Simulation summary

- BaInAu₂Zn (I4̄m2, no. 119): HSE06 unit cell volume (Z = 2) 250.7 Å³
- VIrPd (P6₃/mmc, no. 194): PBEsol unit cell volume 83.01 Å³, number of atoms in the cell 6
- Li2SiSSe2 (Imm2): PBEsol cell volume (12 atoms) 251.4 Å³
- ScPdP (F-43m): WC unit cell volume 209.3 Å³, number of formula units Z 4
- CaZnNiF₆ (P4₂nm, no. 102): r2SCAN+U conventional cell volume (18 atoms) 228.6 Å³
- Hf₃BN (R3m, no. 160): r2SCAN+D3(BJ)-ATM volume of the conventional unit cell (hexagonal axes, 15 atoms) 224.8 Å³
- bct silicon (I4/mmm, no. 139): MEAM (force field) unit cell volume 166.8 Å³, number of atoms in the cell 8, volume per atom 20.85 Å³
- ReSnS₂Te₂ (Imm2, no. 44): PBEsol volume of the unit cell (Z = 4) 654.0 Å³
- FeVO3 (R3c): r2SCANh unit cell volume (hexagonal axes, 30 atoms) 300.6 Å³, volume per atom 10.02 Å³
- GaB₃Sb₃As (Pmm2, no. 25): HSE06 volume of the unit cell 152.7 Å³, number of formula units Z 1
- Cr2TaNbC4 (R-3m): SevenNet-0 (machine-learned potential) volume of the conventional unit cell (hexagonal axes) 241.3 Å³, number of formula units Z 3
- SbNbO4 (I41/a): SevenNet-0 (machine-learned potential) unit cell volume 318.9 Å³, number of atoms in the cell 24
- MgZnO₂ (P4̄m2, no. 115): r²SCAN cell volume V 47.21 Å³, number of atoms in the cell 4, volume per atom 11.80 Å³
- TiZrN₂ (P4/mmm, no. 123): PET-OMAD-S (machine-learned potential) unit-cell volume 42.61 Å³, number of formula units Z 1, volume per atom 10.65 Å³
- FePtNi₂ (Pmmm, no. 47): PBEsol cell volume 47.99 Å³, number of formula units Z 1
- CaSiF6 (Fm-3m): PBE0 volume of the unit cell (Z = 4) 491.2 Å³, volume per atom 15.35 Å³